First-principles data

| Formula | Symmetry | Functional | Remark | Result |
|---|---|---|---|---|
| CuAgSrTe₂ | Pnma | HSE06+D3 | - | conventional cell volume (Z = 4) 499.2 Å³ |
| Sc₉Rb₂Te₁₂ | P3̄1m | r²SCAN | - | volume of the conventional unit cell (23 atoms) 719.4 Å³; volume per atom 31.28 Å³ |
| C₁₄H₁₇NO | P1̄ | r²SCAN+rVV10 | - | conventional cell volume (66 atoms) 546.5 Å³ |
| V₃IrO₉ | P6̄c2 | r²SCAN | - | unit cell volume (Z = 2) 451.1 Å³; volume per atom 17.35 Å³ |
| Ti2ZrMoSe8 | P2/m | r²SCAN+rVV10 | doubtful | volume of the conventional unit cell (12 atoms) 275.0 Å³; volume per atom 22.91 Å³ |
| TlAg₂KSe₂ | P3̄m1 | LDA | - | unit cell volume 145.6 Å³; number of formula units Z 1 |
| BiPbO₂Br | I4mm | r²SCAN | - | cell volume (Z = 2) 207.3 Å³ |
| Ta₂O₅ | Pbam | BLYP | - | cell volume V (Z = 2) 252.0 Å³ |
| Co₆ZrGe₄Si₂ | P6̄m2 | PET-OMat-S (machine-learned potential) | - | volume of the unit cell 167.0 Å³; number of atoms in the cell 13 |
| Ga4SnSb2Te | I-42m | HSEsol | - | unit cell volume 457.0 Å³; number of formula units Z 2 |
| HfAl₂ZnO₆ | R3 | r²SCAN | - | unit cell volume (hexagonal axes) 291.1 Å³; number of formula units Z 3 |
| monoclinic TcO₂ | - | revPBE | - | cell volume V 131.4 Å³; number of formula units Z 4 |
| Hg₃As₂Se₆ | I4̄3m | r²SCAN+rVV10 | - | unit cell volume 1322 Å³; number of atoms in the cell 44; volume per atom 30.04 Å³ |
| SbTe | P3̄m1 | r²SCAN+rVV10 | - | cell volume (Z = 6) 390.4 Å³; volume per atom 32.53 Å³ |
| phenacite-type Ge₃N₄ | - | HSE | - | unit-cell volume 172.1 Å³; number of formula units Z 2 |
| CuSnO₂ | P4mm | LDA | - | cell volume 58.30 Å³; number of formula units Z 1 |